Sr4Ti5Si4O22 (C2/m), (20-1) surface, ending in half a plane of O over TiO2, from the bulk band edges
functional: DFT-r2SCAN
surface ionization potential (IP): 7.76 eV

Hg3SSe2 (Cmc21, #36), (100) facet, 6.4 Å film
functional: DFT-HSE06
surface ionization potential (IP): 6.17 eV

K2HgGeSe4 (I-42m, #121), (100) facet, 4.0 Å film
functional: DFT-r2SCAN
surface ionization potential (IP): 5.53 eV

CsP7 (Pbcm, #57), (110) facet, P termination above 3 P (out of 7 P), half a layer of P, 2 P, 2 P, half a layer of P, 4 P (out of 7 P) and 2 Cs, from the bulk band edges
functional: DFT-HSE06
surface ionization potential (IP): 6.02 eV

Te2SO7 (Pmn21), (110) surface, ending in 2 O over O, from the bulk band edges
functional: r²SCAN+rVV10
surface ionization potential (IP): 7.68 eV

strontium nickel niobate (Sr3NiNb2O9) (P-3m1, #164), (10-11) facet, half a layer of NiO2 termination above SrO, from the bulk band edges
functional: DFT-HSE06
surface ionization potential (IP): 6.37 eV

BaAgAlH6 (F-43m, #216), (110) facet, 8.1 Å film
functional: DFT-PBEsol
surface ionization potential (IP): 4.65 eV

Pb(OH)Cl (C2/m), (001) surface
functional: r²SCAN+rVV10
surface ionization potential (IP): 6.13 eV

Ba3BAsS7 (Pnma, #62), (102) facet, 2 S termination above Ba2S2, from the bulk band edges
functional: DFT-HSE06
surface ionization potential (IP): 5.46 eV

GdScS3 (Pnma, #62), (100) facet, 2 S termination above Gd, from the bulk band edges
functional: DFT-r2SCAN
surface ionization potential (IP): 6.08 eV

Cd4TeSeS2 (I-42m, #121), (102) facet
functional: DFT-r2SCAN
surface ionization potential (IP): 5.92 eV

Cs2TeCl4Br2 (I4/mmm, #139), (100) facet, 3.8 Å film
functional: DFT (LDA)
surface ionization potential (IP): 6.41 eV

HoVO4 (I41/amd), (110) surface, ending in 2 O over HoV, from the bulk band edges
functional: DFT-HSE06
remark: 4f levels left out
surface ionization potential (IP): 8.97 eV

SrVZnF6 (P312), (11-20) surface, 8.1 Å film
functional: HISS
surface ionization potential (IP): 5.82 eV

ZnSiSb2 (I-42d), (101) surface
functional: r²SCAN+rVV10
surface ionization potential (IP): 4.60 eV

2H-carborundum (P63mc, #186), (10-10) facet, SiC termination above SiC, from the bulk band edges
functional: DFT-HSE06
surface ionization potential (IP): 6.13 eV
lab value: SiC (cubic, F-43m): surface ionisation energy 7 eV (photoemission threshold)